Simulation summary

DFT (r2SCAN) run on Zr₃Ni₂Si₃ in P-62m finished: net moment = 0.00 μB per formula unit
DFT (r2SCAN) run on NaLiBa2B12Se2 in C2221 finished: total spin moment = 0.00 μB/formula unit